First-principles data

rhombohedral FeIn(BO₃)₂ in R-3, no. 148 | r2SCAN+U | hole mass (in the ab plane): 1.6 m_e | hole mass (along c): 4.3 m_e
I-42m Zr3GeO8(001) on Pnna GeAsSe(001) | r2SCAN+rVV10 with HSE06 band edges | valence offset (film less substrate): -1.86 eV | conduction offset (film less substrate): 1.57 eV